First-principles data

When TmMoO4Cl (C2/m) is calculated with r2SCAN meta-GGA, the single-crystal elastic constant C44 is 16.9 GPa, the single-crystal elastic constant C55 is 39.6 GPa, the single-crystal elastic constant C66 is 3.3 GPa, the single-crystal elastic constant C15 is 9.5 GPa, the single-crystal elastic constant C25 is -2.1 GPa and the single-crystal elastic constant C35 is -3.9 GPa.
We ran r2SCAN meta-GGA on ScMg2Au (Cmcm) and found that its single-crystal elastic constant C44 is 30.8 GPa, its single-crystal elastic constant C55 is 58.6 GPa and its single-crystal elastic constant C66 is 41.8 GPa.